DFT results

orthorhombic KBa$_{2}$LaS$_{4}$ (#65) by r²SCAN+rVV10 -> cell volume (Z = 2) 493.4 Å³
RbCuRhCl6 (C2) by r²SCAN+U+rVV10 -> cell volume 481.1 Å³, number of atoms in the cell 18, volume per atom 26.73 Å³
trigonal Na$_{2}$Tl$_{2}$Fe$_{2}$O$_{7}$ (#164) by PBE+U -> cell volume 217.1 Å³, number of formula units Z 1
NiCoCl4 (P2/m) by r²SCAN+U -> cell volume 119.2 Å³, number of formula units Z 1, volume per atom 19.86 Å³
TiVSn2S8 (P2/m) by r²SCAN+D3(BJ) -> cell volume 249.7 Å³, number of atoms in the cell 12
15R-SiC by GFN1-xTB (tight binding) -> cell volume (hexagonal axes) 338.7 Å³, number of atoms in the cell 30
orthorhombic CuGaSeTe (#24) by r2SCAN -> cell volume (Z = 4) 392.4 Å³, volume per atom 24.53 Å³
rhombohedral Y$_{2}$Sc$_{3}$N$_{5}$ (#166) by PET-OMat-S+D3(BJ) (machine-learned potential) -> cell volume (hexagonal axes) 374.1 Å³, number of atoms in the cell 30
Pd3FeAg2 (P4/mmm) by r2SCAN -> cell volume 92.34 Å³, number of formula units Z 1
monoclinic Na$_{2}$LiBiMg$_{2}$O$_{6}$ (#12) by r2SCAN -> cell volume (24 atoms) 265.4 Å³
Zn2AlPN4 (I-42m) by r²SCANh -> cell volume 164.5 Å³, number of formula units Z 2
hexagonal Mg$_{5}$Zn (#187) by LDA -> cell volume 119.6 Å³, number of atoms in the cell 6, volume per atom 19.93 Å³